Computed values

At the DFT (r2SCAN) level, Pt7Al3 (C2/m, #12) shows a 5d orbital population per Pt atom (occupied states) of 9.0, a Pt 5d-band center vs. EF (occupied states) of -3.59 eV, a 3p orbital population per Al atom (occupied states) of 2.1 and an Al 3p-band center vs. EF (occupied states) of -4.95 eV.

At the hybrid DFT (HSE06) level, SrIr2O4 (Pnma, #62) shows a calculated minimum direct band gap of 2.50 eV.

At the DFT (r2SCAN) level, ZrPdAs (Pmmn, #59) shows an unscreened Drude plasma energy of 1.81 eV, a lowest unscreened intraband plasma energy over electric-field directions of 1.48 eV, a lowest volume plasmon energy Ep of 18.49 eV, a solar absorptivity of the opaque material of 50 %, a T_lum (film thickness 10 nm) of 25 % and a width of the hyperbolic region of 0.00 eV.

According to DFT (PBEsol), Tl4InBr3I2 (C2/m, #12) has a calculated energy band gap of 1.41 eV.

According to hybrid DFT (HSE06), Si2(CN2)N2 (Aea2, #41) has a volume per atom of 13.2 A^3/atom.

According to DFT (r2SCAN), Ba2Pd3Ge5 (Ibam, #72) has a 5p orbital population per Ba atom (occupied states) of 6.0, a Ba 5p-band center vs. EF (occupied states) of -13.27 eV, a 4d orbital population per Pd atom (occupied states) of 9.3, a Pd 4d-band center vs. EF (occupied states) of -3.33 eV, a 4s orbital population per Ge atom (occupied states) of 1.6 and a Ge 4s-band center vs. EF (occupied states) of -8.33 eV.

According to DFT (r2SCAN), Y2RhPd (P4/mmm, #123) has a volume per atom of 20.6 A^3/atom.

At the a dielectric-dependent hybrid + spin-orbit coupling level, the junction between LaScO3 and Ag0.5K0.5TaO3 on a (001) NdScO3 substrate (remark: this method failed a lab check: barrier for electrons) shows a conduction band offset Ec(second layer) − Ec(first layer) of -2.370 eV.

According to r²SCAN with HSE06 band edges, Al on Sc's site in ScAlO3 perovskite (Pnma) (in the growth that favours it most) (remark: further charges may be stable) has an energy of formation for net charge +1 with the electron chemical potential at the VBM of 0.40 eV and an energy of formation for net charge 0 with the electron chemical potential at the VBM of 1.12 eV.

According to r²SCAN+rVV10, Ca5Al2Bi6 (010) (Pbam, #55) (terminated by half a layer of CaBi2 over Ca) has a surface energy per unit area of 0.75 J/m².

According to r²SCAN with HSE06 band edges, a strontium monovacancy in Sr3CaO4 (Cmmm, #65) (Wyckoff site 2a, x = 0, y = 0, z = 0) (remark: further charges may be stable) has a 300 K emission peak width (FWHM) for capture of a CBM electron by the -1 charge state of 0.53 eV.

According to DFT (r2SCAN), MgScCrS4 (Imma, #74) has a me*[100] of 0.71 m_e, an electron effective mass me* along the b direction of 0.96 m_e and an electron effective mass along c of 1.8 m_e.

According to DFT (r2SCAN), Sc4TiAl3 (P4/mmm, #123) has a density of states at the Fermi energy of 0.46 per eV per atom.

According to DFT (PBEsol), AuZn2Al (I-4m2, #119) has a softest optical mode frequency at q = 0 (negative if unstable) of 100.2 cm^-1.

According to r²SCAN+rVV10, Ta2Se3 (C2/m, #12) (remark: metallic, and in good metals electrons carry most of the heat) has a B/G of 1.64, a longitudinal speed of sound of 3.25 km/s, a transverse speed of sound of 1.89 km/s, an average sound velocity of 2.09 km/s, a Debye characteristic temperature of 222 K and a minimum lattice thermal conductivity κ_min of 0.49 W m-1 K-1.

At the r²SCAN + spin-orbit coupling level, p-type conduction in Sr2AuN (Cmcm, #63) (remark: The undoped crystal's own electrons and holes change the coefficient by 10 μV/K or more up to 10²⁰ per cm³ at 300 K, up to 10²⁰ at 600 K and up to 10²¹ at 900 K, and the second set's often at heavier doping and lower temperature too. Those values, of which some even have their sign reversed, hang on the gap, and on giving electrons and holes the same relaxation time. r2SCAN can close a real gap) shows a Seebeck coefficient at 600 K and a carrier concentration of 1e+18 cm⁻³ of -44 μV/K, a Seebeck coefficient at 600 K and a carrier concentration of 1e+19 cm⁻³ of -39 μV/K and a Seebeck coefficient at 600 K and a carrier concentration of 1e+21 cm⁻³ of 54 μV/K.